DFT results

Q: What does DFT (r2SCAN) give for Zr8Sc3 (C2/m, #12)?
A: The plasma frequency is 2.99 eV, the rms Fermi velocity is 2.30 ×10⁵ m/s, the resistivity times mean free path is 13.9 ×10⁻¹⁶ Ω m², the lowest plasma frequency is 2.85 eV, the highest plasma frequency is 3.23 eV and the resistivity times mean free path along best axis is 12.5 ×10⁻¹⁶ Ω m².

Task: estimate the hybrid DFT (HSE06) result for Pt3Pr3Sb4 (I-43d, #220) (remark: 4f levels left out).
Answer: calculated band gap 0.00 eV

Q: What does DFT (r2SCAN) give for Ta2Ca2O7 (P21, #4)?
A: The cohesive energy with spin-orbit coupling is 6.88 eV/atom.

Q: What does DFT (r2SCAN) give for CuMn2Ti3 (P4/mmm, #123)?
A: The volume is 14.4 Å³/atom.

Task: estimate the r²SCAN+rVV10 result for Fe2CsSe3 (Cmcm, #63).
Answer: rms displacement along one axis at 0 K (Cs) 0.049 Å, rms displacement along one axis at 0 K (Fe) 0.047 Å and rms displacement along one axis at 0 K (Se) 0.048 Å

Q: What does r²SCAN+rVV10 give for Ba2CaSnS4 (P2/m)?
A: The band centre from the valence band top (filled shells, S 3p) is -2.22 eV.

Q: What does r²SCAN with HSE06's shift give for amorphous Si71Li17Na12 oxide (remark: a learned potential made the glass)?
A: The calculated Tauc gap is 6.63 eV and the refractive index at 633 nm is 1.495.

Task: estimate the r²SCAN+rVV10 result for C22H32MnN12O10 (P-1).
Answer: nearest neighbours (Mn–O) 2.12 Å

Q: What does DFT (r2SCAN) give for the ZnSe(001)–LaSi2 interface?
A: The interface energy is -0.76 J/m².

Q: What does HSE06 + spin-orbit coupling give for negative charge carriers (e⁻) in LaAs2P (Pm, #6)?
A: The Seebeck coefficient at 900 K (doping 1e+18 per cm³) is -18 μV/K, the Seebeck coefficient at 900 K (doping 1e+19 per cm³) is -35 μV/K and the Seebeck coefficient at 900 K (doping 1e+20 per cm³) is -98 μV/K.

Q: What does hybrid DFT (HSE06) give for ZnBaCsBr5 (C2/c, #15)?
A: The calculated least direct gap is 5.11 eV, the calculated band gap with spin-orbit coupling is 4.95 eV and the calculated least direct gap with spin-orbit coupling is 4.95 eV.

Q: What does WC give for a neutral tin-on-gold antisite defect in SnAuCu (F-43m, #216) (24-atom supercell, elemental reference states) (remark: doubtful: it includes the strain energy of another functional's geometry)?
A: The formation energy is -0.14 eV.

Q: What does DFT (r2SCAN) give for Au6AgPd (P4/mmm, #123)?
A: The interband ε2 (0.5 eV) is 57, the interband ε2 (0.75 eV) is 20, the interband ε2 (1 eV) is 10, the interband ε2 (1.25 eV) is 7.8, the interband ε2 (1.5 eV) is 9.3 and the interband ε2 (2 eV) is 9.0.

Task: estimate the Boltzmann equation in r²SCAN+U result for RhGaCu2O4 (P-3m1, #164) (temperature: 300).
Answer: mean lattice thermal conductivity in r2SCAN+U at 300 K 34.6 W/(m K), lattice thermal conductivity in its worst direction at 300 K by the Boltzmann equation in r2SCAN+U 30.91 W/(m K), ratio of the best direction's lattice thermal conductivity to the worst's at 300 K by the Boltzmann equation in r2SCAN+U 1.36, mean width of the phonons, as a share of their frequency, at 300 K by the Boltzmann equation in r2SCAN+U 1.43 % and share of the lattice thermal conductivity that is tunnelling between modes at 300 K by the Boltzmann equation in r2SCAN+U 0.52 %

Task: estimate the r²SCAN + spin-orbit coupling result for electrons in NdPdAs (P63/mmc) (remark: The undoped crystal's own electrons and holes change the coefficient by 10 μV/K or more up to 10²¹ per cm³ at 300 K, up to 10²¹ at 600 K and up to 10²¹ at 900 K, and the second set's often at heavier doping and lower temperature too. Those values hang on the overlap, and on giving electrons and holes the same relaxation time. r2SCAN can close a real gap. In the DFT code and without spin-orbit coupling, HSE06 gives these bands no gap).
Answer: Seebeck coefficient at 900 K (doping 1e+18 per cm³) -15 μV/K, Seebeck coefficient at 900 K (doping 1e+19 per cm³) -15 μV/K, Seebeck coefficient at 900 K (doping 1e+20 per cm³) -17 μV/K and Seebeck coefficient at 900 K (doping 1e+21 per cm³) -39 μV/K

Q: What does DFT (r2SCAN) give for Ni6Zr3As5 (Pmmn, #59)?
A: The calculated band gap is 0.00 eV.

Task: estimate the DFT (r2SCAN) result for a (102) slab of ordered BaHf0.5Zr0.5N2 (P4/nmm, #129) (remark: on (102), C next to Hf, H to Hf and N).
Answer: barrier to splitting adsorbed CH4 in r2SCAN 0.67 eV, barrier to splitting gaseous CH4 in r2SCAN 0.48 eV and transition-state energy for splitting CH4 in r2SCAN 0.48 eV

Task: estimate the DFT (r2SCAN) result for KCuHgF6 (P312).
Answer: site moments (Cu) 1.21 μB and site moments (F) 0.13 μB

Task: estimate the HISS result for Ga2InAs3 (I-4m2, #119).
Answer: calculated band gap 1.17 eV

Q: What does DFT (r2SCAN) give for Y3ONSe2 (C2/m, #12)?
A: The mean on site force constant (Y) is 186 N/m, the mean on site force constant (O) is 158 N/m, the mean on site force constant (N) is 198 N/m and the mean on site force constant (Se) is 102 N/m.

Q: What does DFT (r2SCAN) give for Zn2Rh4Y2B (I4/mmm, #139)?
A: The mean Bader charge (Y) is 1.71 e, the mean Bader charge (Rh) is -0.89 e, the mean Bader charge (Zn) is 0.15 e and the mean Bader charge (B) is -0.15 e.

Q: What does r²SCAN+U give for a random solid solution of LaVxFe1−xO3 (x = 0.25) (Pnma, #62)?
A: The mean nearest neighbour distances (V–O) is 2.01 Å and the mean nearest neighbour distances (Fe–O) is 2.02 Å.

Task: estimate the r²SCAN+rVV10 result for RuMnSe2 (P-4m2, #115).
Answer: exfoliation energy 25.2 meV/Å², exfoliation energy 92 meV/atom, layer states at Fermi level 0.38 per eV per atom, layer work function 4.47 eV and layer net moment 1.97 μB per formula unit

Q: What does DFT (r2SCAN) give for AlNi2Mg3La2 (Cm, #8)?
A: The volume is 21.4 Å³/atom.